orthorhombic Sn<sub>3</sub>Si<sub>2</sub>C<sub>3</sub> (Amm2, No. 38) was studied in GGA-PBE, where its unit-cell volume (Z = 2) equals 296.6 Å³. orthorhombic AgTi (Pmma, No. 51) was studied in PET-OMat-S (machine-learned potential), where its unit-cell volume (4 atoms) equals 69.07 Å³.